| compound | symmetry | system | lab value | functional | remark | result |
|---|---|---|---|---|---|---|
| TbSb2O4Cl | P4/mmm | - | - | r2SCAN shifted to the HSE06 gap | 4f levels left out | calculated absorption onset relative to the band gap 0.81 eV; photon energy hν at the 10 per micron onset of direct absorption 3.95 eV; direct absorption coefficient at 589 nm 0.00 per μm; ideal PCE at 0.5 μm absorber thickness (direct transitions only) 7.3 % |
| WO3 | Cmcm | - | - | DFT (r2SCAN) | without LO-TO splitting | highest phonon wavenumber at q = 0 (without LO–TO splitting) 1008 1/cm |
| IrZn4 | Im-3m | Ir-193 Moessbauer spectrometry | - | DFT (r2SCAN) | - | δ(Ir) relative to metallic Ir 0.46 mm/s; nuclear quadrupole splitting of Ir 0.00 mm/s |
| K4Au7Ge2 | R-3m | - | - | DFT (r2SCAN) | - | position of the reflectivity dip 590 nm; reflectivity at the dip wavelength 40 % |
| Mn3NiPt12 | P4/mmm | - | - | DFT (r2SCAN) | - | manganese 3d occupation number per atom 5.5; occupied Mn 3d band centre relative to EF -2.86 eV; nickel 3d occupation number per atom 8.7; occupied Ni 3d band centre relative to EF -1.92 eV; platinum 5d occupation number per atom 9.0; occupied Pt 5d band centre relative to EF -3.50 eV |
| L10 PtCd | - | - | - | DFT (r2SCAN) | - | mean atomic volume 17.0 Å3/atom |
| Bi2NiGeO6 | R3 | - | - | r2SCAN+U | - | distance to the convex hull 66 meV per atom; D_calc 8.92 g/cm^3; E_form (SOC) -1.396 eV per atom |
| Mg4NiGa | C2/c | - | - | DFT (r2SCAN) | - | volume-normalized absorption cross section of a small nanosphere in water (400–700 nm) 12 μm²/μm³; volume-normalized absorption cross section of a small nanosphere in water (700–1350 nm) 3.1 μm²/μm³ |
| Ba2CaTe3 | P-3m1 | point defect H_i, optimal growth conditions for forming the defect | - | r2SCAN+rVV10 with HSE06 band edges | - | ΔHf (EF = E_VBM + Eg/2) 1.85 eV |
| C15 NbCr2 | Fd-3m | - | formation enthalpy = -5 kcal/mol (298 K) | RPA@r2SCAN | - | formation energy per atom -0.06 eV per atom |
| MgCdZn2S4 | P-42m | - | - | DFT (r2SCAN) | without LO-TO splitting | highest phonon wavenumber at q = 0 (without LO–TO splitting) 357 1/cm |
| Ni7LiCu4 | Pmm2 | - | - | DFT-PBEsol | - | formation energy per atom 0.01 eV per atom |
| CsRb(ClO3)2 | C2/c | - | - | DFT (r2SCAN) | - | electron effective mass at 4° from the normal to the bc plane 3.2 m_0; electron effective mass at 4° from the c axis 10 m_0; electron effective mass along the b axis 17 m_0 |
| C11H6ClN4O3Re | P-1 | - | - | r2SCAN+rVV10 | - | mean atomic volume 11.6 Å3/atom |
| La3Zn8Al3 | Immm | - | - | DFT (r2SCAN) | - | mean atomic volume 19.7 Å3/atom |
| C3H10N2O3 | P2_1/c | - | - | r2SCAN+rVV10 | - | effective hole mass parallel to a 3.4 m_0; hole effective mass perpendicular to the ab plane 40 m_0 |
| Ta5Ru(101) slab | C2/m | - | - | DFT (r2SCAN) | - | surface energy 2.72 J/m2 |
| TaMn2 | P6_3/mmc | - | - | B3LYP | - | Ta spin moment 0.06 Bohr magnetons; Mn spin moment 3.62 Bohr magnetons |
| CaCuRhF6 | P4_2nm | - | - | DFT (r2SCAN) | - | average Ca Bader charge 1.69 e; average Cu Bader charge 1.04 e; average Rh Bader charge 1.55 e; average F Bader charge -0.71 e |
| m-hafnium(IV) oxide | - | (V_Hf + S_O) complex | - | DFT (r2SCAN) | S_O–v_Hf(0) can rearrange into a lower defect; S_O–v_Hf can rearrange into a lower defect | metastable charge-state transition level (0/-) referenced to the VBM 2.76 eV |
| Mn2IrO6 | P321 | - | - | r2SCAN+U | - | maximum local magnetic moment 3.36 Bohr magnetons; magnetisation μ0M 0.64 T; absolute value of the spin polarization at EF 100 %; E(lowest non-FM order) − E(FM) 73 meV per magnetic atom |
| HfNi3 | Pm-3m | constrained to the HfIr3 lattice | - | SOGGA | - | magnetization M 0.00 μ_B/atom |
| Ca2NiAuIn4 | Amm2 | - | - | PBEsol+DMFT | - | largest long-lived d-shell local moment in the paramagnetic state 0.039 Bohr magnetons; instantaneous d-shell moment (maximum over sites) 0.946 Bohr magnetons; m*/m_band 1.067 |
| Ca2InSbO6 | C2/m | - | - | DFT (r2SCAN) | - | B/G 2.29; vl 6.81 km/s; transverse sound velocity 3.58 km/s; mean sound speed 4.00 km/s; θD 511 K; κL,min 1.4 W/m-K |
| Y2PtAl3 | R-3m | - | - | DFT-PBEsol | - | intrinsic resistivity at 300 K 23.7 μΩ cm |
| Th4Si2AsSe | I4/mmm | - | - | r2SCAN+rVV10 | - | electric field gradient Vzz at Si 0.18 ×10²¹ V/m²; asymmetry parameter η of the Si EFG tensor 0.00; electric field gradient Vzz at As -2.81 ×10²¹ V/m²; asymmetry parameter η of the As EFG tensor 0.00; modulus of the arsenic nuclear quadrupole coupling e²Qq/h 21.1 MHz; highest As NQR frequency 10.6 MHz |
| FePd3Au2 | Cmmm | - | - | DFT (r2SCAN) | - | magnitude of the Fe spin magnetic moment with spin-orbit coupling 3.51 Bohr magnetons; magnitude of the Pd spin magnetic moment with spin-orbit coupling 0.22 Bohr magnetons; net spin magnetisation including spin-orbit coupling 4.10 μB per formula unit |
| NbNi3 on α-Ga2O3(0001) | - | - | - | DFT (r2SCAN) | - | interfacial energy γ 1.54 J/m2 |
| Pt5Cu | P-62m | shear strain of +5.4% between the [0001] and [1-100] directions | - | DFT (r2SCAN) | - | DOS within ~0.2 eV of EF 1.556 states/eV per atom; energy difference ΔE with respect to the unstrained lattice 4.874 meV per atom; τ 1.864 GPa |
| AuInO2(21-30) slab | P6_3/mmc | - | - | DFT (r2SCAN) | - | surface energy 0.98 J/m2 |
| L12 ScPt3(111) slab | - | outermost layer ScPt3, subsurface ScPt3 | - | DFT (r2SCAN) | - | workfunction 4.85 eV |
| AgSb2TeS3 | R-3m | - | - | r2SCAN+rVV10 | - | plasma energy 1.82 eV; RMS Fermi velocity 3.05 ×10⁵ m/s; product of resistivity and mean free path 49.8 ×10⁻¹⁶ Ω m²; min. plasma freq. 1.70 eV; plasma frequency along the direction where it is highest 1.87 eV; best-axis ρλ 44.5 ×10⁻¹⁶ Ω m² |